DFT results

| formula | space group | case | method | remark | result |
|---|---|---|---|---|---|
| beta-NaFeO2-type magnesium tin nitride | - | Sn-on-N antisite, crystallographic site 4a located at 0.09, 0.13, 0.38 | HSE06 | further charges may be stable | trap level E_t − E_v (+1/0) 1.68 eV; trap depth E_c − E_t (+1/0) 0.59 eV |
| α-aluminum oxide | - | complex formed by substitutional Cl on the O site and substitutional Ga on the Al site | PBE0 | - | trap level E_t − E_v (+2/+1) 0.41 eV; trap level E_t − E_v (+1/−1) 7.00 eV |
| K₃Cd₂SbO₆ | C2/m | O vacancy, crystallographic site 4i, (x, y, z) = (0.27, 0, 0.69) | DD-RSH-CAM | further charges may be stable | trap level E_t − E_v (+2/+1) 3.31 eV; trap depth E_c − E_t (+2/+1) 1.59 eV; trap level E_t − E_v (+1/0) 3.57 eV; trap depth E_c − E_t (+1/0) 1.34 eV |
| Dy₂OS₂ | Pnma | S vacancy, direct coordinates 0.4 0.25 0.01, Wyckoff symbol 4c | HSE06 | further charges may be stable; 4f levels left out | trap level E_t − E_v (+2/+1) 2.06 eV; trap depth E_c − E_t (+2/+1) 1.07 eV; trap level E_t − E_v (+1/0) 2.74 eV; trap depth E_c − E_t (+1/0) 0.39 eV |
| chalcopyrite silver aluminium selenide | - | Ag self-interstitial | r2SCAN with HSE06 band edges | - | trap level E_t − E_v (+1/0) 2.27 eV; trap depth E_c − E_t (+1/0) 0.03 eV |
| magnesium selenite (MgSeO₃) | Pnma | substitutional Cl on the O site, Wyckoff position 8d at (0.18, 0.08, 0.36) | HSE06 | - | trap level E_t − E_v (+1/0) 2.95 eV; trap depth E_c − E_t (+1/0) 2.66 eV; trap level E_t − E_v (0/−1) 4.09 eV; trap depth E_c − E_t (0/−1) 1.53 eV |
| Y3CuGeS7 | P63 | Mg on Cu's site | HSE06 | - | trap level E_t − E_v (+1/−1) 2.50 eV; trap depth E_c − E_t (+1/−1) 0.36 eV |
| BaCuSeF | P4/nmm | Se vacancy | DD-RSH-CAM | - | trap level E_t − E_v (+2/0) 1.27 eV; trap depth E_c − E_t (+2/0) 2.14 eV; trap level E_t − E_v (0/−1) 2.81 eV; trap depth E_c − E_t (0/−1) 0.61 eV; trap level E_t − E_v (−1/−2) 3.18 eV; trap depth E_c − E_t (−1/−2) 0.23 eV |
| wurtzite beryllium oxide | P6₃mc | Be vacancy | r2SCAN with HSE06 band edges | further charges may be stable | trap level E_t − E_v (−1/−2) 3.40 eV; trap depth E_c − E_t (−1/−2) 6.17 eV |
| monoclinic hafnia | - | complex formed by substitutional N on the O site and substitutional Sn on the Hf site | HSE06 | - | trap level E_t − E_v (+4/+2) 1.15 eV; trap depth E_c − E_t (+4/+2) 4.54 eV; trap level E_t − E_v (+2/+1) 1.69 eV; trap depth E_c − E_t (+2/+1) 4.00 eV; trap level E_t − E_v (+1/−1) 1.72 eV; trap depth E_c − E_t (+1/−1) 3.97 eV |
| TiSnO₃ | P2₁/m | Ti vacancy | HSE06 | further charges may be stable | trap level E_t − E_v (+1/0) 0.44 eV; trap depth E_c − E_t (+1/0) 2.65 eV; trap level E_t − E_v (0/−2) 0.79 eV; trap depth E_c − E_t (0/−2) 2.29 eV; trap level E_t − E_v (−2/−4) 2.31 eV; trap depth E_c − E_t (−2/−4) 0.78 eV |
| Pr2MoB2O9 | P-1 | Zr on Pr's site, site 2i at 0.34 0.29 0.95 | HSE06 | further charges may be stable; 4f levels left out | trap level E_t − E_v (+1/0) 4.00 eV; trap depth E_c − E_t (+1/0) 0.73 eV |